Simulation summary

| compound | symmetry | system | functional | remark | result |
|---|---|---|---|---|---|
| 4H-Ag | P63/mmc | started as P63/mmc | LDA | doubtful | average band velocity magnitude at E_F 13.51 10⁵ m/s |
| B2 CuPd | Pm-3m | - | GGA-PBE | - | average band velocity magnitude at E_F 3.776 10⁵ m/s; Drude plasma energy ħω_p averaged over directions 5.983 eV; orientation-averaged ρλ product 8.813 10⁻¹⁶ Ω m² |
| D022 vanadium trialuminide | - | (001) biaxial strain, ε = +2% | GGA-PBE | - | average band velocity magnitude at E_F 2.104 10⁵ m/s |